[r2SCAN and r2SCAN+rVV10] NH4AsO2 [P2_1/c]: ε(0) = 7.3
[r2SCAN] LaCuAl [P-62m]: Al 3p orbital occupancy per atom = 2.3, normalized first moment of the occupied Al 3p projected density of states about EF = -2.29 eV
[r2SCAN+rVV10] C4H5ON2I [P-1]: C11 = 23.6 GPa, C12 = 10.3 GPa, C13 = 11.4 GPa, C22 = 30.2 GPa, C23 = 4.4 GPa, C33 = 16.0 GPa
[r2SCAN] Zr2Fe2Ni5 [C2/m]: site-resolved magnetic moment (Zr) = -0.21 μ_B, site-resolved magnetic moment (Fe) = 2.65 μ_B
[r2SCAN] In2AlSb3 [C222_1]: V/N = 33.1 Å³/atom
[r2SCAN+SOC] BaSiF6 [R-3m], p-type conduction: largest ratio of power factor to scattering time at room temperature = 8.2 ×10¹⁰ W/(m K² s), largest ratio of power factor to scattering time at 600 K = 18 ×10¹⁰ W/(m K² s), largest ratio of power factor to scattering time at 900 K = 22 ×10¹⁰ W/(m K² s)
[SCAN+rVV10] Sr3MgSe4 [P4/mmm]: reciprocal of the direction-averaged inverse hole effective mass = 0.495 m_0
[r2SCAN+rVV10] Tl2PbPuCl8 [P2/m]: saturation magnetization = 0.13 T